Computed values

At the r2SCAN level, V5MoRu4 intermetallic (No. 123) shows an unscreened intraband plasma energy of 4.83 eV, a minimum Drude plasma frequency over polarization directions of 4.08 eV, an energy of the lowest-lying plasmon of 10.95 eV, an opaque-surface solar absorptance α_sol of 36 %, a visible light transmittance of a 10 nm film of 11 % and a width of the energy range where the principal components of Re ε differ in sign of 0.00 eV.
At the r2SCAN level, YPdPtAl intermetallic (No. 187) shows an unscreened intraband plasma energy of 4.76 eV, a minimum Drude plasma frequency over polarization directions of 3.70 eV, an energy of the lowest-lying plasmon of 13.03 eV, a negative of the ratio of the real to the imaginary part of the permittivity at 633 nm of 0.81, an opaque-surface solar absorptance α_sol of 37 % and a visible light transmittance of a 10 nm film of 49 %.
According to r2SCAN, AgAuZn (P-6m2) has an unscreened intraband plasma energy of 8.59 eV, a minimum Drude plasma frequency over polarization directions of 7.98 eV, a threshold photon energy ħω_ib for interband absorption of 0.39 eV, a negative of the ratio of the real to the imaginary part of the permittivity at 633 nm of 1.4, an opaque-surface solar absorptance α_sol of 19 % and a visible light transmittance of a 10 nm film of 32 %.
According to r2SCAN, YSc5Ir6 (Cmmm) has an unscreened intraband plasma energy of 4.36 eV, a minimum Drude plasma frequency over polarization directions of 3.71 eV, an energy of the lowest-lying plasmon of 12.83 eV, a negative of the ratio of the real to the imaginary part of the permittivity at 633 nm of 0.82, an opaque-surface solar absorptance α_sol of 37 % and a visible light transmittance of a 10 nm film of 43 %.